Calculated properties

| Compound | Symmetry | Method | Result |
|---|---|---|---|
| ZnAlSbTe | Cm | PET-OMat-S+D3(BJ) (machine-learned potential) | conventional cell volume 229.3 Å³; number of formula units Z 2 |
| silver zinc gallium sulfide AgZnGaS3 | No. 1 | LDA | unit cell volume (6 atoms) 118.7 Å³ |
| 3C-SiC | F-43m | revPBE | unit cell volume (8 atoms) 84.23 Å³ |
| NbIrPb intermetallic | No. 216 | PBEsol | unit cell volume (12 atoms) 244.6 Å³ |
| Ca2P2O7 (calcium pyrophosphate) | No. 12 | optB88-vdW | cell volume 289.7 Å³; number of formula units Z 2 |
| lanthanum zirconium titanium nitride La2Zr4Ti2N9 | No. 12 | PBEsol | cell volume (Z = 2) 444.7 Å³; volume per atom 13.08 Å³ |
| Rb3Na3Cd6AsP5 | P31m | PET-OMat-S (machine-learned potential) | unit cell volume 495.2 Å³; number of formula units Z 1 |
| Pb3 Se2 Sn2 Te3 | No. 107 | r2SCAN | cell volume (Z = 2) 638.8 Å³ |
| palladium iridium selenide PdIrSe4 | No. 10 | r2SCAN+rVV10 | volume of the conventional unit cell (6 atoms) 119.3 Å³ |
| potassium thallium vanadium fluoride K2TlV3F12 | No. 166 | PBE+U | cell volume V (hexagonal axes, 54 atoms) 932.6 Å³ |
| cerium rhodium phosphide CeRhP | No. 109 | PET-OMat-S (machine-learned potential) | volume of the conventional unit cell 231.9 Å³; number of formula units Z 4 |
| FeIn intermetallic | No. 65 | HSE06 | volume of the unit cell 233.5 Å³; number of atoms in the cell 12 |